DFT results

| Formula | Symmetry | Case | Functional | Remark | Result |
|---|---|---|---|---|---|
| Tl6MnCl8 | Fm-3m, #225 | - | r2SCAN+U+rVV10 | - | energy separation between the spin-up and spin-down valence band maxima 0.15 eV; absolute difference between majority- and minority-spin CBM energies 0.01 eV |
| Ca2SiS4 | P21, #4 | - | DFT (r2SCAN) | - | me* 0.74 m₀ |
| MgRu | P4/mmm, #123 | spin-restricted | DFT (r2SCAN) | - | calculated energy gap 0.0 eV |
| Cu2SnSb | P-6m2, #187 | in the Ni2SnSb lattice | TPSS | - | density of states within about 0.2 eV of the Fermi energy 0.344 states/eV per atom |
| Sr6Cu2Sn7 | C2/m, #12 | - | DFT (r2SCAN) | - | elastic tensor component C44 35.0 GPa; elastic tensor component C55 31.0 GPa; elastic tensor component C66 25.6 GPa; elastic tensor component C15 2.0 GPa; elastic tensor component C25 -2.6 GPa; elastic tensor component C35 0.3 GPa |
| K6PdAs2 | R-3m, #166 | - | r2SCAN+rVV10 | - | magnetization M 0.0 μB/atom |
| SrAl4O7 | C2/c, #15 | tellurium on the aluminum site (site 1 of 2), 1 out of 8 | DFT (PBEsol) | doubtful: the result may have an error that comes from the set-up or the analysis | maximum local spin moment 0.181 μB |
| Eu2H3Cl | P-3m1, #164 | +2.4% isotropic strain within the (0001) plane | DFT (r2SCAN) | - | average volume per atom 16 Å³/atom |